r²SCAN+U gives triclinic CoMn₅(PO₄)₆ [P1] an elastic constant (C24) of 2.8 GPa, an elastic constant (C25) of 4.6 GPa, an elastic constant (C26) of 2.0 GPa, an elastic constant (C34) of 0.9 GPa, an elastic constant (C35) of 12.6 GPa and an elastic constant (C36) of 4.6 GPa.